Computed values

Crystal	Space group	Case	Functional	Remark	Result	expt.
cubic ZnRh2Se4	No. 227	F-on-Se substitution, at the chemical potential limit most favorable to the defect	r²SCAN with HSE06 band edges	further charges may be stable	defect formation energy at mid-gap 1.54 eV	-
monoclinic Cu3PSe3S	No. 8	electron carriers	r²SCAN + spin-orbit coupling	The undoped crystal's own electrons and holes change the coefficient by 10 μV/K or more up to 10¹⁸ per cm³ at 600 K and up to 10¹⁹ at 900 K, and the second set's often at heavier doping and lower temperature too. Those values hang on the gap, and on giving electrons and holes the same relaxation time. r2SCAN usually makes a gap too narrow. HSE06 gives these bands a gap of 1.10 eV	thermoelectric power at 300 K and a carrier density of 1e+18 cm⁻³ -394 uV/K; thermoelectric power at 300 K and a carrier density of 1e+19 cm⁻³ -210 uV/K; thermoelectric power at 300 K and a carrier density of 1e+20 cm⁻³ -94 uV/K; thermoelectric power at 300 K and a carrier density of 1e+21 cm⁻³ -37 uV/K	-
tetragonal ordered TiIn0.5Al0.5	No. 123	-	DFT (r2SCAN)	-	lattice parameter along the a axis 2.896 Å; length of lattice vector c 8.346 Å; density 5.633 g/cm^3; mean nearest-neighbour distance 2.828 Å; minimum atomic pair distance r_min 2.805 Å	-
orthorhombic CaMg14ZnO16	No. 47	-	DFT (r2SCAN)	-	E(VB) − E(VB−1) 0.63 eV	-
triclinic Cu2PuO6	No. 2	-	r²SCAN+U+rVV10	-	total magnetic moment per atom 0.00 μB/atom	-
rhombohedral ordered Hf0.75Ti0.25N	No. 166	-	DFT (r2SCAN)	-	shear modulus 175 GPa; Young's modulus 434 GPa	-
rhombohedral C	No. 166	-	r²SCAN+rVV10	-	lattice parameter along the a axis 2.455 Å; length of lattice vector c 20.50 Å; density 2.236 g/cm^3; mean nearest-neighbour distance 1.418 Å; shortest C–neighbor distance in the first coordination shell 1.418 Å; maximum distance from C to its first-shell neighbors 1.418 Å	C (phase not stated): density 3.52 g/cm³ (denser of two forms listed)
tetragonal TiMoCo6	No. 123	-	PET-OMat-S (machine-learned potential)	-	lowest optical-branch frequency at the BZ center (negative for an imaginary mode) 162.2 1/cm	-
monoclinic SrCa2PbBr8	No. 10	-	r²SCAN+rVV10 shifted to the HSE06 gap	-	long-wavelength limit of the optical refractive index n∞ 1.87; high-frequency dielectric constant ε∞ 3.50; index of refraction at 589 nm 1.92; Δn(λ → ∞) 0.025; Δn at 589 nm 0.026; V-number 24	-
brownmillerite-type Ca2MnGaO5	No. 62	-	r²SCAN+U	-	vibrational contribution to the free energy at 50 K 61 meV/atom; vibrational contribution to the free energy at 100 K 59 meV/atom; vibrational contribution to the free energy at 200 K 50 meV/atom; vibrational contribution to the free energy at 298 K 33 meV/atom; vibrational contribution to the free energy at 600 K -56 meV/atom; vibrational contribution to the free energy at 1000 K -231 meV/atom	-
hexagonal TiLi2	No. 191	with the lattice vectors of TiAg2	optB86b-vdW+SOC	-	average DOS within approximately ±0.2 eV of the Fermi level 0.955 states/eV per atom	-
Li3SO4F	P-43m	-	BLYP	-	formation enthalpy -2.04 eV/atom	-
alpha-BeO	-	(10-10) surface	DFT (r2SCAN)	-	surface energy per unit area 1.57 J/m2	-
tetragonal TiGa2Al	No. 119	-	DFT (r2SCAN)	-	interband contribution to ε2 at 3 eV 23; interband contribution to ε2 at 5 eV 17	-
tetragonal ZrPtZn5	No. 123	(112) surface, terminated by 2 Zn over ZrPtZn	DFT (r2SCAN)	-	work function Φ 4.08 eV	-
CsNaAg2Se2	P-3m1	-	DFT (PBEsol)	-	lowest optical-branch frequency at the BZ center (negative for an imaginary mode) 46.02 1/cm	-
trigonal ordered Rb0.5K1.5NaAs	No. 156	(11-20) surface, 10.6-Å-thick slab	HISS	-	surface ionization energy 2.96 eV	-
TlPdH2F8	P-1	-	r²SCAN+rVV10	-	DOS effective mass m*_DOS (holes) 13 m_0; effective DOS Nv (T = 300 K) 1.2e+21 cm^-3; separation of the two highest valence bands in the VBM spin channel 0.47 eV	-
orthorhombic La2NiN	No. 63	-	DFT (r2SCAN)	-	CIE L* 74; a* coordinate in CIELAB color space -1; colour coordinate b* 4; metric chroma C*ab 4	-
hexagonal Nb5Zn	No. 189	-	DFT (PBEsol)	-	lowest optical-branch frequency at the BZ center (negative for an imaginary mode) -74.78 1/cm	-
Im-3m Nb(110) on Pnma SrTa2O6(100)	-	-	r²SCAN+rVV10 with HSE06 band edges	this method failed a lab check: a barrier's change between two metals on one substrate	Schottky barrier Φn 0.258 eV; Schottky barrier Φp 4.54 eV	-
trigonal Ag2AuSn2	No. 156	-	hybrid DFT (HSE06)	-	formation enthalpy 0.04 eV/atom	-
rhombohedral Ba2IrCu	No. 160	biaxial ε∥ = -0.75%, (0001) plane	DFT (PBEsol)	without LO-TO splitting	highest Γ-point phonon frequency 205 1/cm	-
orthorhombic CaLa2Bi2HfO4	No. 38	-	DFT (r2SCAN)	-	shear modulus 18 GPa; Young's modulus 48 GPa	-
K2YNpSe4	P2/m	-	r²SCAN+rVV10	-	effective DOS Nv (T = 300 K) 5.8e+19 cm^-3; separation of the two highest valence bands in the VBM spin channel 0.16 eV; magnitude of the VBM offset between spin channels 1.65 eV	-
P-3m1 MgO2H2(0001) on P-3m1 CaMg2N2(0001)	-	-	r²SCAN+rVV10	-	work per unit area to separate the interface into two free surfaces 1.31 J/m2; shortest nearest-neighbour distance across the interface 1.04 Å; interface dipole -1.10 eV	-
orthorhombic Cs2VF6	No. 71	-	r²SCAN+U	-	magnitude of e²qQ/h at the V site 14.1 MHz; highest pure quadrupole resonance frequency of vanadium 3.01 MHz	-
hexagonal Ca2Cu3Ge	No. 194	-	DFT (r2SCAN)	-	magnitude of e²qQ/h at the Cu site 15.2 MHz; highest pure quadrupole resonance frequency of copper 8.13 MHz; electric field gradient Vzz at Ge 4.27 ×10²¹ V/m²; ηQ(Ge) 0.00; magnitude of e²qQ/h at the Ge site 20.2 MHz; highest pure quadrupole resonance frequency of germanium 3.37 MHz	-
monoclinic Ba4Ga2O7	No. 14	N-on-O substitution, Wyckoff site 2a, x = 0, y = 0, z = 0	r²SCAN with HSE06 band edges	-	full width at half maximum of the emission band at 300 K for electron capture at charge 0 0.62 eV	-
Rb2HgSiSe4	I-42m	-	PET-OMat-S (machine-learned potential)	-	cell volume per atom 31.2 Å³ per atom	-
monoclinic Sr3Ga2P4	No. 15	Ga interstitial, at the chemical potential limit most favorable to the defect	r²SCAN with HSE06 band edges	further charges may be stable	defect formation energy at mid-gap 2.01 eV	-
tetragonal AgGaGeS4	No. 82	Fe-on-Ga substitution	r²SCAN with HSE06 band edges	further charges may be stable	number of unpaired electrons (q = 0) 5; number of unpaired electrons (q = -1) 4	-